Simulation summary

PET-OMAD-S (machine-learned potential) predicts that Hf₂TiC₃ (P3̄m1) has a unit cell volume (6 atoms) of 68.87 Å³.
WC predicts that CaAuZn₂ (R3m) has a unit cell volume (hexagonal axes) of 248.9 Å³, a number of atoms in the cell of 12 and a volume per atom of 20.74 Å³.
DFT-PBEsol predicts that Zr₅Au₃ (P4/mmm) has a unit cell volume of 161.3 Å³ and a number of atoms in the cell of 8.
DFT (r2SCAN) predicts that CdZrO3 (Pm-3m) has a conventional cell volume (Z = 1) of 68.93 Å³.
DFT (r2SCAN) gives Zr4AlC2 (P63/mmc) a volume of the unit cell of 243.2 Å³ and a number of formula units Z of 2.
DFT-PBE gives Sn₃P₄ (P6₃/m) a conventional cell volume (14 atoms) of 433.4 Å³.
DFT (r2SCAN) gives Co₃Ni₈ (C2/m) a volume of the conventional unit cell (Z = 2) of 232.5 Å³ and a volume per atom of 10.57 Å³.
DFT-PBE gives MoW₂N₃ (I4/mmm) a cell volume (Z = 2) of 125.0 Å³.
DFT (r2SCAN) predicts that AuCuF6 (P21/c) has a unit cell volume (16 atoms) of 226.9 Å³.
DFT-PBE gives K₂Au (Fm3̄m) a unit cell volume (12 atoms) of 526.7 Å³.
PET-MAD-S 1.6 (machine-learned potential) predicts that Pt₇Pd (Fm3̄m) has a volume of the unit cell (32 atoms) of 491.2 Å³ and a volume per atom of 15.35 Å³.
DFT (r2SCAN) predicts that Cu₁₅Zn₈GeS₂₄ (P3m1) has a unit cell volume (Z = 1) of 870.7 Å³ and a volume per atom of 18.14 Å³.
DFT (r2SCAN) predicts that cubic zirconium trialuminide has a conventional cell volume (4 atoms) of 68.24 Å³.
DFT (LDA) gives Nb₄W (R3̄m) a unit cell volume (hexagonal axes, 15 atoms) of 251.9 Å³ and a volume per atom of 16.79 Å³.
LAK predicts that Mg₆AlGe (P4/mmm) has a unit-cell volume (Z = 1) of 160.7 Å³ and a volume per atom of 20.09 Å³.
hybrid DFT (HSE06) gives Y₂Sc₃In₂N₇ (R3m) a unit cell volume (hexagonal axes) of 526.5 Å³ and a number of atoms in the cell of 42.